Within r2SCAN, NiRu2Ga3 (space group P4/mmm, tetragonal) is found to have an abs. cross section per particle volume (small sphere in water, 400–700 nm) of 18 μm²/μm³ and an abs. cross section per particle volume (small sphere in water, 700–1350 nm) of 8.9 μm²/μm³. Hf3Ti7Ga3Sb3 (space group P-62m, hexagonal) was studied in r2SCAN, where its abs. cross section per particle volume (small sphere in water, 400–700 nm) equals 17 μm²/μm³ and its abs. cross section per particle volume (small sphere in water, 700–1350 nm) equals 4.5 μm²/μm³. Within r2SCAN, CaY5Rh6 (space group Immm, orthorhombic) is found to have an abs. cross section per particle volume (small sphere in water, 400–700 nm) of 25 μm²/μm³ and an abs. cross section per particle volume (small sphere in water, 700–1350 nm) of 6.1 μm²/μm³. Within r2SCAN, Nb3Cu2N (space group P4_132, cubic) is found to have an abs. cross section per particle volume (small sphere in water, 400–700 nm) of 12 μm²/μm³ and an abs. cross section per particle volume (small sphere in water, 700–1350 nm) of 4.7 μm²/μm³. Within r2SCAN+rVV10, BaBi5 (space group Immm, orthorhombic) is found to have an abs. cross section per particle volume (small sphere in water, 400–700 nm) of 15 μm²/μm³ and an abs. cross section per particle volume (small sphere in water, 700–1350 nm) of 3.7 μm²/μm³. Ca2PdCu2 (space group Immm, orthorhombic) was studied in r2SCAN, where its abs. cross section per particle volume (small sphere in water, 400–700 nm) equals 25 μm²/μm³ and its abs. cross section per particle volume (small sphere in water, 700–1350 nm) equals 7.8 μm²/μm³. CoIrZnAl (space group F-43m, cubic) was studied in r2SCAN, where its abs. cross section per particle volume (small sphere in water, 400–700 nm) equals 19 μm²/μm³ and its abs. cross section per particle volume (small sphere in water, 700–1350 nm) equals 4.4 μm²/μm³. MgIr4Ge6 (space group I-42m, tetragonal) was studied in r2SCAN, where its abs. cross section per particle volume (small sphere in water, 400–700 nm) equals 8.4 μm²/μm³ and its abs. cross section per particle volume (small sphere in water, 700–1350 nm) equals 5.7 μm²/μm³. SnBi (space group P4/nmm) was studied in r2SCAN+rVV10, where its abs. cross section per particle volume (small sphere in water, 400–700 nm) equals 8.5 μm²/μm³ and its abs. cross section per particle volume (small sphere in water, 700–1350 nm) equals 3.4 μm²/μm³. PtAg6 (space group R-3m) was studied in r2SCAN, where its abs. cross section per particle volume (small sphere in water, 400–700 nm) equals 29 μm²/μm³ and its abs. cross section per particle volume (small sphere in water, 700–1350 nm) equals 2.7 μm²/μm³. Within r2SCAN, ZrPd5 (space group Cmmm, orthorhombic) is found to have an abs. cross section per particle volume (small sphere in water, 400–700 nm) of 11 μm²/μm³ and an abs. cross section per particle volume (small sphere in water, 700–1350 nm) of 4.6 μm²/μm³. Within r2SCAN, LaCo3Sn2 (space group P6_3/mmc, hexagonal) is found to have an abs. cross section per particle volume (small sphere in water, 400–700 nm) of 20 μm²/μm³ and an abs. cross section per particle volume (small sphere in water, 700–1350 nm) of 5.6 μm²/μm³. Within r2SCAN, HfTa4Mo5 (space group P4/mmm, tetragonal) is found to have an abs. cross section per particle volume (small sphere in water, 400–700 nm) of 14 μm²/μm³ and an abs. cross section per particle volume (small sphere in water, 700–1350 nm) of 4.0 μm²/μm³. Within r2SCAN, La6CN3F2 (space group C2/m, monoclinic) is found to have an abs. cross section per particle volume (small sphere in water, 400–700 nm) of 19 μm²/μm³ and an abs. cross section per particle volume (small sphere in water, 700–1350 nm) of 22 μm²/μm³. LaIr2SnSb (space group P4/nmm) was studied in r2SCAN, where its abs. cross section per particle volume (small sphere in water, 400–700 nm) equals 17 μm²/μm³ and its abs. cross section per particle volume (small sphere in water, 700–1350 nm) equals 6.3 μm²/μm³. D019 MoRh3 (space group P6_3/mmc, hexagonal) was studied in r2SCAN, where its abs. cross section per particle volume (small sphere in water, 400–700 nm) equals 5.1 μm²/μm³ and its abs. cross section per particle volume (small sphere in water, 700–1350 nm) equals 2.3 μm²/μm³. Within r2SCAN, La2Pd5Zn (space group I4mm, tetragonal) is found to have an abs. cross section per particle volume (small sphere in water, 400–700 nm) of 17 μm²/μm³ and an abs. cross section per particle volume (small sphere in water, 700–1350 nm) of 5.6 μm²/μm³. Within r2SCAN+rVV10, La4GeBi2Se (space group P2/m, monoclinic) is found to have an abs. cross section per particle volume (small sphere in water, 400–700 nm) of 12 μm²/μm³ and an abs. cross section per particle volume (small sphere in water, 700–1350 nm) of 6.7 μm²/μm³. Within r2SCAN, Zr8Rh3Cu (space group P4/mmm) is found to have an abs. cross section per particle volume (small sphere in water, 400–700 nm) of 13 μm²/μm³ and an abs. cross section per particle volume (small sphere in water, 700–1350 nm) of 4.6 μm²/μm³. Within r2SCAN, LuRu (space group Pm-3m, cubic) is found to have an abs. cross section per particle volume (small sphere in water, 400–700 nm) of 20 μm²/μm³ and an abs. cross section per particle volume (small sphere in water, 700–1350 nm) of 9.4 μm²/μm³. Within r2SCAN, CaCoZnP (space group P4/nmm, tetragonal) is found to have an abs. cross section per particle volume (small sphere in water, 400–700 nm) of 24 μm²/μm³ and an abs. cross section per particle volume (small sphere in water, 700–1350 nm) of 5.3 μm²/μm³. Sc3TiIr4 (space group P4/mmm) was studied in r2SCAN, where its abs. cross section per particle volume (small sphere in water, 400–700 nm) equals 15 μm²/μm³ and its abs. cross section per particle volume (small sphere in water, 700–1350 nm) equals 3.4 μm²/μm³. V4Mn3Fe (space group Pmmm, orthorhombic) was studied in r2SCAN, where its abs. cross section per particle volume (small sphere in water, 400–700 nm) equals 10 μm²/μm³ and its abs. cross section per particle volume (small sphere in water, 700–1350 nm) equals 6.2 μm²/μm³. Within r2SCAN, SrSi (space group Cmcm, orthorhombic) is found to have an abs. cross section per particle volume (small sphere in water, 400–700 nm) of 9.8 μm²/μm³ and an abs. cross section per particle volume (small sphere in water, 700–1350 nm) of 6.9 μm²/μm³.